Q: What does r²SCAN give for tetragonal Ca<sub>2</sub>Ni<sub>4</sub>ZnSb<sub>3</sub> (P-4m2)?
A: The optical dielectric constant (real part, 633 nm) is -3.2 and the ε″(633 nm) is 12.

Q: What does r²SCAN give for Ti3NbIr (P-1)?
A: The optical dielectric constant (real part, 633 nm) is -1.7 and the ε″(633 nm) is 28.

Task: estimate the r²SCAN result for monoclinic La<sub>3</sub>Au<sub>4</sub>Ge<sub>4</sub> (C2/m).
Answer: optical dielectric constant (real part, 633 nm) 3.7 and ε″(633 nm) 17

Task: estimate the r²SCAN+rVV10 result for tetragonal CaMgBi<sub>2</sub> (P4/nmm).
Answer: optical dielectric constant (real part, 633 nm) 11 and ε″(633 nm) 6.6

Task: estimate the r²SCAN+rVV10 result for monoclinic Cs<sub>2</sub>BH<sub>4</sub> (P2<sub>1</sub>/m).
Answer: optical dielectric constant (real part, 633 nm) -0.01 and ε″(633 nm) 0.80

Task: estimate the r²SCAN result for hexagonal NaZn<sub>5</sub> (P6/mmm).
Answer: optical dielectric constant (real part, 633 nm) -17 and ε″(633 nm) 12

Task: estimate the r²SCAN result for tetragonal YPtCuSi<sub>2</sub> (I-4m2).
Answer: optical dielectric constant (real part, 633 nm) -0.57 and ε″(633 nm) 13

Q: What does r²SCAN give for hexagonal Zr<sub>3</sub>In<sub>3</sub>Al<sub>2</sub> (P-62m)?
A: The optical dielectric constant (real part, 633 nm) is 7.8 and the ε″(633 nm) is 20.